Calculated properties

Cs4Mn2PdF12 in I41/amd / r2SCAN+SOC / orbital contribution to the Mn magnetic moment with spins oriented along the a axis: -0.014 Bohr magnetons
hexagonal Ni3Mn3As2P in P-62m, hexagonal / r2SCAN+SOC / orbital contribution to the Ni magnetic moment with spins oriented along the a axis: 0.008 Bohr magnetons
cubic CuCoTi2 in Fm-3m, cubic / r2SCAN+SOC / orbital contribution to the Ti magnetic moment with spins oriented along the a axis: -0.008 Bohr magnetons / orbital contribution to the Co magnetic moment with spins oriented along the a axis: 0.048 Bohr magnetons / orbital contribution to the Cu magnetic moment with spins oriented along the a axis: 0.005 Bohr magnetons
cubic AlCuNi2 in Fm-3m, cubic / r2SCAN+SOC / orbital contribution to the Ni magnetic moment with spins oriented along the a axis: 0.014 Bohr magnetons
tetragonal Co9MnV2 in P4/mmm, tetragonal / r2SCAN+SOC / orbital contribution to the V magnetic moment with spins oriented along the a axis: -0.017 Bohr magnetons
orthorhombic CrCeB4 in Pbam, orthorhombic / r2SCAN+SOC / orbital moment of Ce for c-axis magnetisation: -0.007 Bohr magnetons / orbital moment of Cr for c-axis magnetisation: -0.032 Bohr magnetons / μ_orb of Ce (spins ∥ b): 0.027 Bohr magnetons / μ_orb of Cr (spins ∥ b): -0.028 Bohr magnetons
Ba2GaRuO6 in Fm-3m / r2SCAN+SOC / orbital moment of O for c-axis magnetisation: 0.003 Bohr magnetons / orbital contribution to the O magnetic moment with spins oriented along the a axis: 0.003 Bohr magnetons
monoclinic CuNi4Mn in P2_1/m, monoclinic / r2SCAN+SOC / μ_orb of Cu (spins ∥ b): 0.003 Bohr magnetons
ScMn3Ge2 in P63/mmc / r2SCAN+SOC / orbital contribution to the Sc magnetic moment with spins oriented along the a axis: -0.003 Bohr magnetons
tetragonal SnPd4Mn3 in I4/mmm, tetragonal / r2SCAN+SOC / orbital moment of Pd for c-axis magnetisation: 0.005 Bohr magnetons / orbital contribution to the Pd magnetic moment with spins oriented along the a axis: 0.005 Bohr magnetons
cubic Ir6Mn2B in Fm-3m, cubic / r2SCAN+SOC / orbital moment of Ir for c-axis magnetisation: -0.043 Bohr magnetons / orbital contribution to the Ir magnetic moment with spins oriented along the a axis: -0.038 Bohr magnetons
monoclinic VTiRbS4 in Cm, monoclinic / r2SCAN+SOC / μ_orb of V (spins ∥ b): -0.033 Bohr magnetons